When trigonal CaZn2P2(0001) grown on cubic AlP(111)A is calculated with r2SCAN+rVV10 with HSE06 band edges, the Ev(CaZn2P2) - Ev(AlP) is 0.288 eV and the Ec(CaZn2P2) - Ec(AlP) is -0.481 eV.

When hexagonal CdS(10-10) grown on hexagonal CdSe(10-10) is calculated with r2SCAN+rVV10 with HSE06 band edges, the Ev(CdS) - Ev(CdSe) is -0.554 eV and the Ec(CdS) - Ec(CdSe) is 0.180 eV.

We ran r2SCAN+rVV10 with HSE06 band edges on trigonal Ac2O3(0001) grown on trigonal CaCd2Sb2(0001) and found that its Ev(Ac2O3) - Ev(CaCd2Sb2) is -2.50 eV and its Ec(Ac2O3) - Ec(CaCd2Sb2) is 1.81 eV.

We ran r2SCAN+rVV10 with HSE06 band edges on orthorhombic Sr3GeO(010) grown on cubic MgTe2(100) and found that its Ev(Sr3GeO) - Ev(MgTe2) is 0.697 eV and its Ec(Sr3GeO) - Ec(MgTe2) is -0.388 eV.

When orthorhombic Ta3I7(001) grown on scheelite-type HfGeO4(001) is calculated with r2SCAN+rVV10 with HSE06 band edges, the Ev(Ta3I7) - Ev(HfGeO4) is 2.86 eV and the Ec(Ta3I7) - Ec(HfGeO4) is -2.14 eV.

We ran r2SCAN+rVV10 with HSE06 band edges on tetragonal LaOBr(001) grown on phase III KNO3(11-20) and found that its Ev(LaOBr) - Ev(KNO3) is 1.02 eV and its Ec(LaOBr) - Ec(KNO3) is 0.99 eV.

We ran r2SCAN+rVV10 with HSE06 band edges on defect chalcopyrite ZnAl2Se4(100) grown on orthorhombic P(010) and found that its Ev(ZnAl2Se4) - Ev(P) is -2.71 eV and its Ec(ZnAl2Se4) - Ec(P) is 0.127 eV.

When hexagonal perovskite Ba5Ta4O15(0001) grown on tetragonal Ba2CaWO6(101) is calculated with r2SCAN+rVV10 with HSE06 band edges, the Ev(Ba5Ta4O15) - Ev(Ba2CaWO6) is -1.07 eV and the Ec(Ba5Ta4O15) - Ec(Ba2CaWO6) is -0.96 eV.

When tetragonal HgCdTe2(001) [zincblende (100)] grown on trigonal MgBr2(0001) is calculated with r2SCAN+rVV10 with HSE06 band edges, the Ev(HgCdTe2) - Ev(MgBr2) is 3.00 eV and the Ec(HgCdTe2) - Ec(MgBr2) is -2.03 eV.

We ran r2SCAN+rVV10 with HSE06 band edges on cubic CaTe(100) grown on cubic BAs(110) and found that its Ev(CaTe) - Ev(BAs) is 0.0432 eV and its Ec(CaTe) - Ec(BAs) is 0.313 eV.

When scheelite-type HfGeO4(112) grown on tetragonal LuVO4(100) is calculated with r2SCAN+rVV10 with HSE06 band edges, the Ev(HfGeO4) - Ev(LuVO4) is 0.195 eV and the Ec(HfGeO4) - Ec(LuVO4) is 2.02 eV.

We ran r2SCAN+rVV10 with HSE06 band edges on tetragonal Ba3SiO5(112) grown on monoclinic PbTi3O7(100) and found that its Ev(Ba3SiO5) - Ev(PbTi3O7) is 0.66 eV and its Ec(Ba3SiO5) - Ec(PbTi3O7) is 2.31 eV.

When olivine-type BeAl2O4(100) grown on orthorhombic AlInN2(110) [wurtzite (10-10)] is calculated with r2SCAN+rVV10 with HSE06 band edges, the Ev(BeAl2O4) - Ev(AlInN2) is -1.51 eV and the Ec(BeAl2O4) - Ec(AlInN2) is 4.38 eV.

We ran r2SCAN+rVV10 with HSE06 band edges on rock-salt LiH(100) grown on tetragonal PbTiO3(100) and found that its Ev(LiH) - Ev(PbTiO3) is 0.694 eV and its Ec(LiH) - Ec(PbTiO3) is 1.80 eV.

We ran r2SCAN+rVV10 with HSE06 band edges on cubic CdTe(110) grown on cubic TlBr(110) and found that its Ev(CdTe) - Ev(TlBr) is 0.933 eV and its Ec(CdTe) - Ec(TlBr) is 0.374 eV.

We ran r2SCAN+rVV10 with HSE06 band edges on cubic AlP(110) grown on monoclinic Y2GeO5(20-1) and found that its Ev(AlP) - Ev(Y2GeO5) is 2.16 eV and its Ec(AlP) - Ec(Y2GeO5) is -1.43 eV.

When trigonal SnS2(0001) grown on rhombohedral Tl2O(0001) is calculated with r2SCAN+rVV10 with HSE06 band edges, the Ev(SnS2) - Ev(Tl2O) is -1.65 eV and the Ec(SnS2) - Ec(Tl2O) is -0.33 eV.

When orthorhombic MoO3(100) grown on trigonal Si3N4(10-10) is calculated with r2SCAN+rVV10 with HSE06 band edges, the Ev(MoO3) - Ev(Si3N4) is -1.96 eV and the Ec(MoO3) - Ec(Si3N4) is -4.90 eV.

We ran r2SCAN+rVV10 with HSE06 band edges on trigonal GeO2(10-10) grown on orthorhombic ScAlN2(100) [wurtzite (11-20)] and found that its Ev(GeO2) - Ev(ScAlN2) is -2.07 eV and its Ec(GeO2) - Ec(ScAlN2) is -0.84 eV.

When tetragonal CuAlSe2(110) grown on chalcopyrite MgGeP2(110) is calculated with r2SCAN+rVV10 (remark: not checked against measurements), the Ev(CuAlSe2) - Ev(MgGeP2) is 0.45 eV and the Ec(CuAlSe2) - Ec(MgGeP2) is 0.29 eV.

We ran r2SCAN+rVV10 with HSE06 band edges on zircon-type CaCrO4(110) grown on zircon-type GdVO4(110), lattice match 2 (remark: 4f levels left out) and found that its Ev(CaCrO4) - Ev(GdVO4) is -0.300 eV and its Ec(CaCrO4) - Ec(GdVO4) is -1.20 eV.

We ran r2SCAN+rVV10 with HSE06 band edges on I41/amd TiO2(112) on I41/a CaWO4(001) and found that its Ev(TiO2) - Ev(CaWO4) is 0.859 eV and its Ec(TiO2) - Ec(CaWO4) is -1.13 eV.

We ran r2SCAN+rVV10 with HSE06 band edges on cubic RbAu(110) grown on cubic SrZrO3(110) and found that its Ev(RbAu) - Ev(SrZrO3) is 2.98 eV and its Ec(RbAu) - Ec(SrZrO3) is -1.69 eV.

When tetragonal AgInS2(103) grown on tetragonal AgGaS2(103) is calculated with r2SCAN+rVV10 with HSE06 band edges (remark: not checked against measurements), the Ev(AgInS2) - Ev(AgGaS2) is 0.05 eV and the Ec(AgInS2) - Ec(AgGaS2) is -0.77 eV.